First-principles data

According to r2SCAN+D3(BJ), a two-dimensional structure of ZnSn3O4 in #38 (number of layers: 3) has a cleavage energy of 0.46 J/m².
According to optB88-vdW, a two-dimensional structure of MoSSe in #160 (number of layers: 4) has a cleavage energy of 0.42 J/m².